Calculated properties

Bi₅SbS₄Te₅ (space group Cm, monoclinic) was studied in SG4 (remark: doubtful), where its orientationally averaged effective hole mass (harmonic average) equals 0.152 m0.
Ca₃ZrTi₂O₉ (space group P3̄m1, trigonal) was studied in r2SCAN, where its orientationally averaged effective hole mass (harmonic average) equals 1.327 m0.
InGa₃Al₃As₇ (space group R3m, rhombohedral) (biaxially strained by -2.25% in the (0001) plane) was studied in r²SCAN+D4, where its orientationally averaged effective hole mass (harmonic average) equals 0.268 m0, its strain energy per atom equals 12.65 meV per atom and its average in-plane stress (tensile positive) equals -3.997 GPa.
Within HSE06+D3, WSBr₄ (space group P1̄, triclinic) (under 1 GPa) (remark: doubtful) is found to have an orientationally averaged effective hole mass (harmonic average) of 1.634 m0.
C₇H₈N₄Te (space group P2₁, monoclinic) (under 3 GPa) was studied in LDA, where its orientationally averaged effective hole mass (harmonic average) equals 1.794 m0.
Within SOGGA, CdGaNO (space group Pca2₁, orthorhombic) is found to have an orientationally averaged effective hole mass (harmonic average) of 1.329 m0.
Rb₃K₃OTe₂ (space group Fmm2, orthorhombic) was studied in PBEsol, where its orientationally averaged effective hole mass (harmonic average) equals 0.631 m0, its Voigt–Reuss–Hill shear modulus equals 8.84 GPa, its VRH-averaged elastic modulus E equals 21.77 GPa, its maximum phonon frequency at Γ (simulation cell) equals 318.6 cm⁻¹, its ΔE_mix vs. Fm3̄m Rb₆OTe₂ and Fm3̄m K₆OTe₂ equals 3.241 meV per atom and its ν_VRH equals 0.231.
Within BLYP, TlGaCl₅F (space group P1, triclinic) (remark: doubtful) is found to have an orientationally averaged effective hole mass (harmonic average) of 2.336 m0.
Rb₂PbF₂I₄ (space group I4/mmm, tetragonal) was studied in PBEsol (remark: doubtful: the gap is so narrow that the bands may be inverted), where its orientationally averaged effective hole mass (harmonic average) equals 0.725 m0.
ScSiSe3 (space group R-3) was studied in rVV10 (remark: doubtful: two programs disagree under rVV10), where its orientationally averaged effective hole mass (harmonic average) equals 2.342 m0.
AlGaBi₂V₄O₁₆ (space group P1, triclinic) was studied in PBEsol (remark: doubtful), where its orientationally averaged effective hole mass (harmonic average) equals 1.425 m0.
C₁₆H₆S₆ (space group C2/c, monoclinic) (under 6 GPa) was studied in r²SCAN+D3(BJ), where its orientationally averaged effective hole mass (harmonic average) equals 0.822 m0.
Within HSE06, ilmenite-type LiNbO₃ (space group R3̄, rhombohedral) (uniaxial strain ε = +0.75% along [11̄00]) (remark: doubtful) is found to have an orientationally averaged effective hole mass (harmonic average) of 1.688 m0.
AgAsN₂ (space group I4̄2d, tetragonal) was studied in PBEsol (remark: doubtful: the gap is so narrow that the bands may be inverted), where its orientationally averaged effective hole mass (harmonic average) equals 1.230 m0.
Within PBEsol, K₂AgBr₅ (space group I4mm, tetragonal) (remark: doubtful: the gap is so narrow that the bands may be inverted) is found to have an orientationally averaged effective hole mass (harmonic average) of 0.220 m0.
Within SCAN+rVV10, CuNbF₆ (space group Fm3̄m, cubic) (remark: doubtful) is found to have an orientationally averaged effective hole mass (harmonic average) of 2.548 m0.
Within r2SCAN, Be2Mg2OTe3 (space group P-4m2) is found to have an orientationally averaged effective hole mass (harmonic average) of 0.480 m0.
Within r2SCAN, ScGaAl₂N₄ (space group P2/m, monoclinic) is found to have an orientationally averaged effective hole mass (harmonic average) of 0.544 m0, a Voigt–Reuss–Hill shear modulus of 174.8 GPa, a VRH-averaged elastic modulus E of 424.4 GPa, a ν_VRH of 0.214 and a vL (polycrystal) of 9.814 km s⁻¹.
InGaP2 (space group P3m1) (-1.5% biaxial strain in the (0001) plane) was studied in PBEsol, where its orientationally averaged effective hole mass (harmonic average) equals 0.239 m0, its strain energy per atom equals 5.371 meV per atom and its average in-plane stress (tensile positive) equals -2.499 GPa.
Within r2SCAN, chalcopyrite AgGaS2 (space group I-42d) (-1.6% biaxial strain in the (110) plane) is found to have an orientationally averaged effective hole mass (harmonic average) of 0.557 m0 and an average in-plane stress (tensile positive) of -1.702 GPa.
Ca4Sb2S (space group I4/mmm) was studied in rev-vdW-DF2, where its orientationally averaged effective hole mass (harmonic average) equals 0.281 m0.
Within EV93, Ag₆SO₆ (space group R3̄, rhombohedral) (remark: doubtful: the gap is so narrow that the bands may be inverted) is found to have an orientationally averaged effective hole mass (harmonic average) of 1.680 m0.
Within r²SCAN+SOC, K₂PtSb₂ (space group Cmcm, orthorhombic) (remark: doubtful) is found to have an orientationally averaged effective hole mass (harmonic average) of 1.195 m0.
NaCu₃TiS₄ (space group P4̄3m, cubic) was studied in r2SCAN, where its orientationally averaged effective hole mass (harmonic average) equals 0.821 m0.